La6Mg23Ru [Fm-3m] by r²SCAN → unit-cell volume (Z = 4) 3136 Å³
MnFeNi4Pt2 [I4/mmm] by GGA-PBEsol → unit-cell volume (16 atoms) 192.8 Å³
quartz-type germanium dioxide by rigid-ion Morse (force field) → unit-cell volume 149.6 Å³, number of formula units Z 3
VMoGe4 [C2/m] by r²SCAN → unit-cell volume (12 atoms) 177.8 Å³
AgTa2F12 [P-1] by r²SCAN+rVV10 → unit-cell volume (Z = 1) 208.9 Å³
Ga3AlP4 [P3m1] by GGA-PBE → unit-cell volume 166.8 Å³, number of formula units Z 1, volume per atom 20.85 Å³
SiGa [I-4m2] by CHGNet 0.3.0 (machine-learned potential) → unit-cell volume 68.75 Å³, number of atoms in the cell 4
Ca2Mo3N7 [P-421m] by r²SCAN → unit-cell volume 367.9 Å³, number of formula units Z 2
Sc2Pd2Al3 [C2/m] by r²SCAN → unit-cell volume (Z = 2) 244.2 Å³
CsCl-type CoFe by PET-OMat-S (machine-learned potential) → unit-cell volume 22.96 Å³, number of atoms in the cell 2, volume per atom 11.48 Å³
MgZr4Cu [P4/mmm] by GGA-PBEsol → unit-cell volume (Z = 1) 123.2 Å³, volume per atom 20.53 Å³
L10 CoPt [P4/mmm] by mBEEF → unit-cell volume (Z = 1) 26.04 Å³, volume per atom 13.02 Å³